RhCuAl [F-43m] by PBEsol => elastic stiffness constant C44 5.94 GPa, direction-averaged Drude plasma frequency 5.375 eV, mean ρ0 × λ over crystal directions 10.97 10⁻¹⁶ Ω m², Hill-averaged Poisson ratio 0.479, longitudinal wave speed cL in a polycrystal 4.714 km s⁻¹, transverse sound velocity vt of the polycrystalline aggregate 0.947 km s⁻¹
MnNiP [No. 123] by r2SCAN+rVV10 => formation energy per atom 0.03 eV per atom
CaBiO2Cl [No. 107] by HSE06+D3 => net magnetic moment μ 0.00 Bohr magnetons per atom
Cu3BO3 [R32] by r2SCAN => volumetric mass density 5.79 g/cm3, cohesion energy 4.81 eV per atom, density of states at the Fermi energy 0.318 per eV per atom
Cs2WO4 [No. 62] by r2SCAN => formation energy per atom -2.38 eV per atom
CoB3P5 [No. 51], NSP calculation by PBE => formation energy per atom -0.40 eV per atom
Cu2BeSiSe4 [No. 31] by r2SCAN => volume per atom 19.7 Å3/atom
antiperovskite Sc3InN by r2SCAN => dimensionless electron–phonon coupling λel-ph 0.170, 300 K electron mean free path 9.813 nm